DFT results

| Compound | Space group | System | Theory | Result |
|---|---|---|---|---|
| CuGaTeS | Cc | temperature: 300, mass of: Te, mass: 79.0 | Boltzmann equation in r²SCAN, with Te's mass set to 79 | share of the lattice thermal conductivity that is tunnelling between modes at 300 K by the Boltzmann equation in r2SCAN, with one element's mass changed 1.17 %; share of the heat-carrying phonons' scattering that is by four-phonon collisions at 300 K by the Boltzmann equation in r2SCAN, with one element's mass changed 9.7 %; free path beyond which half of the heat is carried at 300 K by the Boltzmann equation in r2SCAN, with one element's mass changed 219.0 nm; lattice thermal conductivity along a at 300 K by the Boltzmann equation in r2SCAN, with one element's mass changed 7.62 W/(m K); lattice thermal conductivity along b at 300 K by the Boltzmann equation in r2SCAN, with one element's mass changed 6.70 W/(m K); lattice thermal conductivity along c at 300 K by the Boltzmann equation in r2SCAN, with one element's mass changed 8.24 W/(m K) |
| C11H8O3 | P-1 | - | r²SCAN+rVV10 | distance to the next valence band 0.02 eV |